First-principles data

orthorhombic Ta2Mo in Fmmm was studied in PET-OMat-S (machine-learned potential), where its cell volume V (Z = 4) equals 208.5 Å³. rhombohedral NbMn4Ga2C3 in R-3m was studied in r2SCAN, where its unit cell volume (hexagonal axes) equals 343.5 Å³ and its number of formula units Z equals 3. rhombohedral ordered LiTa0.5Nb0.5O3 in R-3 was studied in SevenNet-0 (machine-learned potential), where its unit cell volume (hexagonal axes, 30 atoms) equals 330.0 Å³. Within r2SCAN, rhombohedral In3Ga4Sb3As4 in R3m is found to have a conventional cell volume (hexagonal axes, Z = 3) of 1170 Å³. Within PET-MAD-S 1.6 (machine-learned potential), tetragonal ordered In0.25Ga0.5Al0.25As in I-42m is found to have a unit cell volume of 386.4 Å³, a number of atoms in the cell of 16 and a volume per atom of 24.15 Å³. Within PET-MAD-S 1.6 (machine-learned potential), CdMgSSe in Pmm2 is found to have a unit cell volume of 102.6 Å³ and a number of formula units Z of 1. Within r²SCAN+rVV10, cubic Cs4LiCa3Br12 in Im-3m is found to have a volume of the unit cell of 1396 Å³ and a number of formula units Z of 2. Within PET-OMAD-S (machine-learned potential), tetragonal lead bromide in P42/mnm is found to have a unit cell volume of 224.8 Å³, a number of formula units Z of 2 and a volume per atom of 37.46 Å³. Within r2SCAN, tetragonal Pb2CdSn2Te5 in P4mm is found to have a unit cell volume (10 atoms) of 317.4 Å³. Within PET-OMat-S (machine-learned potential), monoclinic SrBiO3 in P21/c is found to have a unit cell volume of 320.8 Å³ and a number of atoms in the cell of 20. orthorhombic ZrSc2Pt3Cd3 in Amm2 was studied in PBEsol, where its conventional cell volume equals 336.7 Å³, its number of formula units Z equals 2 and its volume per atom equals 18.71 Å³. Within N12, tetragonal Sc4HfTiIn6 in I4/mmm (remark: doubtful) is found to have a unit cell volume of 502.8 Å³ and a number of formula units Z of 2. Within r2SCAN, monoclinic KMgZrF7 in P21/c is found to have a volume of the unit cell of 542.8 Å³, a number of formula units Z of 4 and a volume per atom of 13.57 Å³. Within PBEsol, trigonal MgAgCl3 in P-31m is found to have a volume of the unit cell of 225.3 Å³, a number of atoms in the cell of 10 and a volume per atom of 22.53 Å³. Within r2SCAN, rhombohedral La4RuCuI2 in R-3m is found to have a volume of the unit cell (hexagonal axes) of 772.6 Å³ and a number of atoms in the cell of 24. cubic potassium hydride in Fm-3m was studied in PET-OMAD-S (machine-learned potential), where its unit-cell volume equals 176.2 Å³ and its number of formula units Z equals 4.